First-principles data

According to r2SCAN+rVV10, La4SiPS2 (P2/m) has an interband contribution to ε2 at 0.5 eV of 2.0, an interband contribution to ε2 at 0.75 eV of 2.1, an interband contribution to ε2 at 1 eV of 4.5, an interband contribution to ε2 at 1.25 eV of 7.6, an interband contribution to ε2 at 1.5 eV of 7.5 and an interband contribution to ε2 at 2 eV of 5.5.
According to r2SCAN meta-GGA, InRuLa3 (P21/m) has an interband contribution to ε2 at 0.5 eV of 54, an interband contribution to ε2 at 0.75 eV of 44, an interband contribution to ε2 at 1 eV of 34, an interband contribution to ε2 at 1.25 eV of 28, an interband contribution to ε2 at 1.5 eV of 25 and an interband contribution to ε2 at 2 eV of 23.